Q: What does r2SCAN+rVV10 give for Cmcm YGe3(010) on F-43m GaAs(110)?
A: The shortest distance across the interface is 2.81 Å and the interface dipole Δ is -2.11 eV.

Task: estimate the r2SCAN+rVV10 result for LaNi2(111)/CaF2(111).
Answer: shortest distance across the interface 2.51 Å

Task: estimate the r2SCAN+rVV10 result for P4/mmm Sr2Nb5O9(001) on Pnnm In4Se3(010).
Answer: shortest distance across the interface 2.52 Å and interface dipole Δ -2.61 eV

Task: estimate the r2SCAN+rVV10 result for SrMg(110)/InNbO4(110).
Answer: shortest distance across the interface 1.98 Å and interface dipole Δ -0.67 eV

Task: estimate the r2SCAN+rVV10 result for ScAs(100)/CaP(10-10).
Answer: shortest distance across the interface 2.68 Å and interface dipole Δ 1.25 eV

Task: estimate the r2SCAN+rVV10 result for Pd7Se4(100)/AlN(11-20).
Answer: shortest distance across the interface 2.14 Å

Q: What does r2SCAN+rVV10 give for Cu2SnTe3(101)/CeO2(111)?
A: The shortest distance across the interface is 1.89 Å and the interface dipole Δ is 0.0389 eV.

Q: What does r2SCAN+rVV10 give for P63/mmc Ru(0001) on Pm-3m KZnF3(110)?
A: The shortest distance across the interface is 2.10 Å and the interface dipole Δ is -0.08 eV.

Q: What does r2SCAN+rVV10 give for Tm(0001)/GaF3(0001)?
A: The shortest distance across the interface is 2.13 Å and the interface dipole Δ is -2.64 eV.

Task: estimate the r2SCAN+rVV10 result for Pd3S(001)/Ag2BaSnS4(100).
Answer: shortest distance across the interface 2.29 Å

Q: What does r2SCAN+rVV10 give for cubic C(111)/SiC2N4(111)?
A: The shortest distance across the interface is 1.43 Å.

Task: estimate the r2SCAN+rVV10 result for IrSi(010)/KH(110).
Answer: shortest distance across the interface 1.58 Å and interface dipole Δ 4.02 eV